At the r2SCAN level, trigonal Au<sub>2</sub>AgPt<sub>3</sub> (P-3m1, no. 164) shows a ρ × λ (worst axis) of 16.1 ×10⁻¹⁶ Ω m².

According to r2SCAN+rVV10, monoclinic Al<sub>2</sub>Ca<sub>3</sub>Sb<sub>4</sub> (C2/c, no. 15) has an elastic stiffness constant C<sub>44</sub> of 20.4 GPa, an elastic stiffness constant C<sub>55</sub> of 24.2 GPa, an elastic stiffness constant C<sub>66</sub> of 26.6 GPa, an elastic stiffness constant C<sub>15</sub> of -4.8 GPa, an elastic stiffness constant C<sub>25</sub> of 1.7 GPa and an elastic stiffness constant C<sub>35</sub> of -7.4 GPa.

At the r2SCAN level, GaLiSi<sub>2</sub>O<sub>6</sub> clinopyroxene (C2/c, no. 15) shows a shear modulus G of 70.1 GPa, a Young's modulus of 178 GPa, a Poisson ratio (ν) of 0.27, a calculated density of 3.74 g/cm³, a bulk modulus −V(∂P/∂V) of 126 GPa and an A^U of 0.56.

At the r2SCAN level, orthorhombic AlZnFe<sub>2</sub> (Cmmm, no. 65) shows a largest magnetic moment from the spin density integrated over an atomic sphere of 2.60 μ_B.